Calculated properties

PET-MAD-S 1.6 (machine-learned potential) run on SrMg2H6 (P-31m, #162), (11-20)-plane biaxial strain: -1.5% finished: softest optical mode frequency at q = 0 (negative if unstable) = 60.06 cm^-1
r2SCAN+U+rVV10 run on CrSn2F6 (P-1, #2) finished: net magnetization = 0.00 μ_B/atom
r²SCAN run on Ca3SbO6 (C2/m, #12) finished: net spin magnetisation including spin-orbit coupling = 1.00 μB per formula unit
r²SCAN run on La3In4Al2 (C2/m, #12) finished: C46 = 1.9 GPa
r²SCAN run on Zr2MnFe3 (R-3m, #166) finished: Drude plasma energy ħΩ_p = 3.05 eV, RMS Fermi velocity = 3.95 ×10⁵ m/s, product of resistivity and mean free path = 22.1 ×10⁻¹⁶ Ω m², lowest Drude plasma frequency = 2.93 eV, maximum Drude plasma frequency = 3.11 eV, electrical resistivity times electron mean free path (ρ·λ) for transport along the best axis = 21.2 ×10⁻¹⁶ Ω m²
r2SCAN+rVV10 run on Y3InN (Pm-3m, #221) finished: net magnetization = 0.00 μ_B/atom
Kwant, on bands from HSE06 with spin-orbit coupling run on Ag3CuZnBeSi2Se7S (P1, #1) finished: tunnel diode peak current density JP = 1.4 log₁₀ of A/cm², zero-bias tunnelling resistance-area product R0A = -2.9 log₁₀ of Ω cm², J_tunnel at 0.3 V reverse bias = 3.1 log₁₀ of A/cm²
GGA-PBEsol run on Ni2F5 (C2/c, #15) finished: calculated VBM–CBM gap = 0.00 eV
TM run on Sr2CaNi3Si6 (C2/m, #12) finished: DOS near EF (about ±0.4 eV) = 0.359 states/eV per atom
r²SCAN run on Ag2CdGeS4 (Pna21, #33) finished: first moment of the normalized silver partial phonon density of states = 67 cm^-1, first moment of the normalized cadmium partial phonon density of states = 95 cm^-1, first moment of the normalized germanium partial phonon density of states = 206 cm^-1, first moment of the normalized sulfur partial phonon density of states = 252 cm^-1
r²SCAN run on PtCu2Zn5 (I4/mmm, #139) finished: shear modulus G = 35.4 GPa, elastic modulus = 98.1 GPa, lateral contraction ratio ν = 0.38, density ρ = 10.2 g/cm^3, B = 141 GPa, elastic anisotropy index Aᵁ = 12
r2SCAN+D3(BJ)-ATM run on ordered SnS1.5Se0.5 (P-1, #2), (100)-plane biaxial strain: +0.8% finished: strain energy = 1.435 meV atom⁻¹, direction-averaged in-plane stress σip (positive for tension) = 1.160 GPa